According to DFT-r2SCAN, the (310) surface of Sr2Cu2S3 (space group C2/m) (ending in Cu over Sr) has a computed surface band gap of 1.04 eV.
At the r2SCAN with HSE06 band edges level, a barium-on-strontium substitution in strontium nitrate (space group Pa-3, #205) (μi fixed by the host's decomposition phases) shows an E_f(q = 0, EF = E_VBM) of 0.23 eV, an E_f(q = -1, EF = E_VBM) of 6.17 eV and an E_f(q = -2, EF = E_VBM) of 12.52 eV.
According to HISS, AlSiS3 (space group P-31m) has a mean atomic volume of 19 Å³/atom.
At the DFT-r2SCAN level, Y2SiS (space group I41/amd, #141) shows a magnetization M of 0.0 μB/atom.
According to DFT-r2SCAN, Ba2Zn5Ga3 (space group P-4m2) has a Fermi-level DOS projected onto Ba 5d orbitals (per eV per Ba atom) of 0.96, a Fermi-level DOS projected onto Zn 3d orbitals (per eV per Zn atom) of 0.009, a Fermi-level DOS projected onto Ga 4s orbitals (per eV per Ga atom) of 0.053 and a Fermi-level DOS projected onto Ga 4p orbitals (per eV per Ga atom) of 0.46.
At the rev-vdW-DF2 level, HfSn2Te6 (space group C2/m, #12) shows a lowest zone-center optical phonon frequency (negative if imaginary) of 24.19 1/cm.
According to r2SCAN with HSE06 band edges, a vacant aluminum site in AlAg2BSe4 (space group I-4, #82) (in the growth limit that most favours this defect) (remark: further charges may be stable) has an E_f(q = +3, EF = E_VBM) of 1.15 eV, an E_f(q = +2, EF = E_VBM) of 1.01 eV, an E_f(q = +1, EF = E_VBM) of 1.41 eV and an E_f(q = -3, EF = E_VBM) of 4.70 eV.
According to r2SCAN with spin–orbit coupling, Nb2Sr6O11 (space group P1, #1) has a spin-splitting energy ΔE (VB) of 0.00 meV and a spin splitting of the conduction band of 0.00 meV.
According to DFT-r2SCAN, Ac2PH2Br (space group P-3m1, #164) has a magnitude of the H quadrupole coupling constant of 0.022 MHz, a highest zero-field quadrupole resonance frequency of the H nuclei of 0.017 MHz, an EFG Vzz (Br) of 5.14 ×10²¹ V/m², an EFG asymmetry (Br) of 0.00, a magnitude of the Br quadrupole coupling constant of 38.4 MHz and a highest zero-field quadrupole resonance frequency of the Br nuclei of 19.2 MHz.
According to DFT-HSE06, a neutral vacant sodium site (site 1 of 2) in sodium hexafluorogallate (space group R-3, #148) (pure-element reservoirs, 30-atom supercell) (remark: doubtful: it includes the strain energy of another functional's geometry) has a defect formation enthalpy ΔHf of 7.7 eV.
At the r2SCAN+rVV10 level, Na3SmEr2Te6 (space group C2/m) shows an effective hole mass parallel to a of 0.37 m_e, a hole effective mass along the b axis of 0.37 m_e and an effective mass of holes along c* of 2.4 m_e.
At the DFT-PBEsol level, Al3Pt (space group Cmcm, #63) (remark: without LO-TO splitting) shows a highest optical phonon frequency at Γ of 375 1/cm.